Calculated properties

Ag5In2Ga4 [C2/m] | r²SCAN | n(Ag 4d) per atom summed over filled states: 9.8 | barycentre of the filled part of the Ag 4d band referenced to the Fermi energy: -5.17 eV | n(In 5s) per atom summed over filled states: 1.2 | barycentre of the filled part of the In 5s band referenced to the Fermi energy: -5.51 eV | n(In 5p) per atom summed over filled states: 2.1 | barycentre of the filled part of the In 5p band referenced to the Fermi energy: -3.68 eV
monoclinic ZrO2 [P21/c], Al on Zr's site next to Mg on Zr's site | r²SCAN (remark: the host may rearrange around Al_Zr–Mg_Zr(+1); the host may rearrange around Al_Zr–Mg_Zr(0)) | ε(1+/0) − Ev: -0.14 eV
BiInSnO6 [P42nm, #102] | r²SCAN + SOC | r2SCAN band gap with spin-orbit coupling: 0.34 eV
CaRh2O4(100) surface [Pnma, #62] | r²SCAN | VBM depth below vacuum: 2.35 eV
MoWOF8 [Cm] | rVV10 (remark: doubtful: the cells may be in different spin or electronic states, so their differences needn't come from the stated change) | maximum zone-centre vibrational frequency of the computational cell: 785.0 1/cm | energy relative to the composition-weighted average of W2OF8 and Mo2OF8 in their C2/m forms: -34.03 meV/atom
TaVN2 [P-6, #174] | LDA | N(E) within ~0.4 eV of EF: 0.288 states/eV per atom
theta-Al2O3, point defect Mg_{Al}, site 4i at 0.34 0 0.18 | HSE06 (remark: further charges may be stable) | ε(0/1-) − Ev: 0.60 eV | Ec − ε(0/1-): 5.98 eV; vs experimental value: Al2O3 (phase not stated): defect level above the valence band 0.7 eV (for Mg, acceptor, Al site, hole emission energy, thermal annealing kinetics); Al2O3 (sapphire, R-3c): defect level above the valence band 0.7 eV (single crystal, for Mg, 220 to 300 K, acceptor, thermal energy to free trapped hole, compensated crystals after UV excitation, thermal recombination kinetics)
C3H3NOS2 [P21/c] | r²SCAN+rVV10 | N NQCC (absolute value): 2.54 MHz | highest zero-field quadrupole resonance frequency of the N nuclei: 2.24 MHz
Mg2Co3Zn [R-3m, #166] | r²SCAN | ⟨q_Bader⟩(Mg): 1.57 e | ⟨q_Bader⟩(Co): -0.87 e | ⟨q_Bader⟩(Zn): -0.54 e
Ge5Si2C [Cmm2, #35], at 8 GPa | AM05 | atomic volume: 17.6 A^3/atom
Mg2MnNbN4 [P2/m, #10] | r²SCAN | ε2^inter(3 eV): 9.6 | ε2^inter(5 eV): 6.3
NbCuGa [Amm2, #38] | r²SCAN | volume-normalised absorption cross-section of a small spherical particle in water over 400–700 nm: 15 μm²/μm³ | volume-normalised absorption cross-section of a small spherical particle in water over 700–1350 nm: 3.7 μm²/μm³